When Ca₃GeS (space group Imma, orthorhombic) is calculated with MACE-MPA-0 (machine-learned potential), the conventional cell volume (Z = 4) is 575.2 Å³ and the volume per atom is 28.76 Å³.
When Ga₅InSb₄As₂ (space group P1, triclinic) is calculated with DFT (r2SCAN), the unit cell volume is 332.0 Å³, the number of atoms in the cell is 12 and the volume per atom is 27.67 Å³.
When PtTaS₂Te₂ (space group P2/m, monoclinic) is calculated with DFT (LDA) (remark: doubtful: it relaxed to a cell whose proportions differ from the given one's by over 8%), the unit cell volume is 124.9 Å³ and the number of formula units Z is 1.
We ran DFT (PBEsol) on CuV₂O₆ (copper metavanadate) (space group P-1, triclinic) (remark: doubtful: the cell's symmetry or starting geometry may have kept it from a lower structure) and found that its unit cell volume is 113.4 Å³ and its number of atoms in the cell is 9.
We ran optB88-vdW on Mo₃WSe₄Te₄ (space group P3m1, trigonal) and found that its unit-cell volume is 292.5 Å³ and its number of atoms in the cell is 12.
When Al₁₁Os₂W₂ (space group P-1, triclinic) is calculated with DFT (r2SCAN), the cell volume V is 228.9 Å³ and the number of formula units Z is 1.
When In4GaScN6 (space group P3) is calculated with DFT (r2SCAN), the unit cell volume is 176.1 Å³ and the number of atoms in the cell is 12.
When Ba2VGa3O8 (space group P21) is calculated with PBE+U, the volume of the conventional unit cell (28 atoms) is 465.6 Å³ and the volume per atom is 16.63 Å³.
We ran MACE-MPA-0 (machine-learned potential) on TaOS (space group Pmn2₁, orthorhombic) and found that its unit cell volume (Z = 2) is 94.09 Å³ and its volume per atom is 15.68 Å³.
When Hg3ZnSe2Te2 (space group R3m) is calculated with DFT (r2SCAN), the unit cell volume (hexagonal axes) is 737.9 Å³ and the number of formula units Z is 3.
We ran DFT (r2SCAN) on Fe₂HfGe (space group Fm-3m, cubic) and found that its volume of the unit cell is 208.9 Å³, its number of atoms in the cell is 16 and its volume per atom is 13.05 Å³.
We ran DFT (PBEsol) on ZnAuTi₄C₂ (space group P-6m2, hexagonal) and found that its cell volume V is 107.5 Å³, its number of formula units Z is 1 and its volume per atom is 13.44 Å³.
We ran DFT (PBEsol) on Al₄AsP₃ (space group P-43m, cubic) and found that its volume of the conventional unit cell is 168.1 Å³ and its number of formula units Z is 1.
We ran SevenNet-0+D3(BJ) (machine-learned potential) on spinel magnesium orthogermanate and found that its volume of the unit cell (Z = 8) is 569.1 Å³.
We ran revTPSS on CuAuSrGe₂ (space group I-4m2, tetragonal) and found that its volume of the conventional unit cell (10 atoms) is 191.8 Å³.
We ran PBEsol+D3 on SnCu₄SiSe₂Te₄ (space group Cm, monoclinic) and found that its unit cell volume is 580.4 Å³ and its number of formula units Z is 2.
When tetragonal scheelite bismuth vanadate (space group I4₁/a, tetragonal) is calculated with optB88-vdW, the unit cell volume (24 atoms) is 318.8 Å³.
When Y2Sc3Al2N7 (space group Imm2) is calculated with DFT (PBE), the volume of the conventional unit cell is 327.8 Å³ and the number of formula units Z is 2.
When BNbO₄ (space group F-43m, cubic) is calculated with MACE-MPA-0 (machine-learned potential), the volume of the unit cell (Z = 4) is 446.5 Å³.
We ran DFT (LDA) on Al₃InAs₂Sb₂ (space group R3m, rhombohedral) and found that its unit cell volume (hexagonal axes, 24 atoms) is 637.9 Å³ and its volume per atom is 26.58 Å³.
We ran r²SCANh on MgLi₂S₂ (space group P3m1, trigonal) and found that its volume of the conventional unit cell is 88.25 Å³ and its number of atoms in the cell is 5.
When ZnBa₂Si (space group P2₁/m, monoclinic) is calculated with DFT (r2SCAN), the volume of the unit cell is 273.7 Å³ and the number of atoms in the cell is 8.
We ran SevenNet-l3i5 (machine-learned potential) on RuSi2 (space group Fm-3m) and found that its volume of the unit cell (12 atoms) is 184.0 Å³ and its volume per atom is 15.34 Å³.
When CoTi₃Hf₃Sb₂ (space group P-62m, hexagonal) is calculated with OFR2, the unit-cell volume (Z = 1) is 167.8 Å³.